We ran r2SCAN+rVV10 on InSn2I4Cl (Fmm2) and found that its conventional cell volume is 2273 Å³, its number of atoms in the cell is 64 and its volume per atom is 35.52 Å³.
When the hafnium titanium nitride HfTiN2 (R-3m) is calculated with PET-MAD-S 1.6 (machine-learned potential), the volume of the conventional unit cell (hexagonal axes) is 127.4 Å³ and the number of formula units Z is 3.
We ran HSE06 on the magnesium beryllium zinc selenide MgBe2ZnSe4 (P-42m) and found that its cell volume (8 atoms) is 165.5 Å³.
We ran r2SCAN on intermetallic MoCo2Rh (Cmcm) and found that its unit-cell volume (Z = 4) is 199.8 Å³.
When Rb3SeO4F (I4/mcm) is calculated with HSE06, the volume of the unit cell is 715.3 Å³ and the number of atoms in the cell is 36.
When intermetallic Y2Zn5Ga (Cmcm) is calculated with r2SCAN, the conventional cell volume (Z = 4) is 591.7 Å³ and the volume per atom is 18.49 Å³.
When intermetallic Ti3Nb2RhSn3 (P6_3/mcm) is calculated with r2SCAN, the unit cell volume (Z = 2) is 329.9 Å³ and the volume per atom is 18.33 Å³.
When TiSeTe (P3m1) is calculated with r2SCAN+rVV10, the cell volume (Z = 1) is 74.41 Å³.
When intermetallic MnFe2 (C2/m) is calculated with PBEsol, the unit cell volume is 62.98 Å³ and the number of formula units Z is 2.
We ran r2SCAN on the potassium copper niobium sulfide KCu2NbS4 (Ama2) and found that its unit cell volume (Z = 4) is 757.4 Å³.
When the lanthanum nickel aluminum oxide La2NiAlO6 (P2_1/c) is calculated with r2SCAN+U, the unit cell volume is 223.2 Å³ and the number of atoms in the cell is 20.
We ran MACE-MPA-0 (machine-learned potential) on LaNi3Cu2 (P6/mmm) and found that its unit cell volume (6 atoms) is 89.62 Å³ and its volume per atom is 14.94 Å³.
We ran HSE06 on La3ScSe4O4 (C2) and found that its conventional cell volume is 469.0 Å³ and its number of atoms in the cell is 24.
We ran r2SCAN on Nb2V4Si3C3 (C2/c) and found that its cell volume V (Z = 4) is 574.6 Å³.
We ran WC on LaAu2AgZn2 (P-3m1) and found that its conventional cell volume (Z = 1) is 117.3 Å³.
We ran r2SCAN on the lanthanum nickel iron silicide La2NiFeSi4 (Amm2) and found that its volume of the unit cell is 292.9 Å³ and its number of atoms in the cell is 16.
We ran r2SCAN on intermetallic SrHgTl2 (Cmcm) and found that its unit-cell volume (16 atoms) is 473.9 Å³ and its volume per atom is 29.62 Å³.
We ran r2SCAN+rVV10 on K4CaBr6 (R-3c) and found that its conventional cell volume (hexagonal axes, Z = 6) is 2200 Å³ and its volume per atom is 33.34 Å³.
When the calcium copper oxide CaCu2O2 (I4_1/amd) is calculated with PBE, the unit cell volume is 270.8 Å³, the number of formula units Z is 4 and the volume per atom is 13.54 Å³.
When the tungsten nitride WN2 (P6_422) is calculated with r2SCANh, the unit-cell volume (9 atoms) is 185.2 Å³.
We ran r2SCAN+rVV10 on the lutetium copper magnesium sulfide Lu2Cu2MgS5 (Cmcm) and found that its conventional cell volume is 712.4 Å³ and its number of atoms in the cell is 40.
When the magnesium hafnium carbide MgHf2C (R-3m) is calculated with SevenNet-0 (machine-learned potential), the volume of the unit cell (hexagonal axes) is 223.0 Å³ and the number of formula units Z is 3.
We ran HSEsol on GdIn3 (Pm-3m) and found that its cell volume (Z = 1) is 96.56 Å³.
We ran PBEsol+D3(BJ) on Hg4S3Te (Pmn2_1) and found that its cell volume V is 436.1 Å³, its number of formula units Z is 2 and its volume per atom is 27.26 Å³.
When the potassium yttrium palladium oxide KYPdO3 (Imm2) is calculated with PBEsol, the volume of the unit cell is 164.0 Å³, the number of formula units Z is 2 and the volume per atom is 13.67 Å³.
When hexagonal YH3O3 is calculated with LDA, the unit cell volume (Z = 2) is 112.2 Å³.
We ran r2SCAN+rVV10 on Sb2O3 (P-3c1) and found that its unit-cell volume (10 atoms) is 220.3 Å³ and its volume per atom is 22.03 Å³.
When c-BP is calculated with r2SCAN+D4, the conventional cell volume is 92.40 Å³ and the number of formula units Z is 4.
When HgTe (F-43m) is calculated with PBE, the unit cell volume is 293.7 Å³ and the number of atoms in the cell is 8.
We ran r2SCAN+rVV10 on Zr6TaIn3C6Bi2 (P-3m1) and found that its unit-cell volume is 319.1 Å³, its number of formula units Z is 1 and its volume per atom is 17.73 Å³.
We ran r2SCAN on the scandium hafnium indium carbide ScHf2InC (P4/mmm) and found that its conventional cell volume (Z = 1) is 91.55 Å³.
When the nickel oxide NiO (R-3m) is calculated with LDA, the volume of the unit cell (hexagonal axes) is 50.37 Å³ and the number of formula units Z is 3.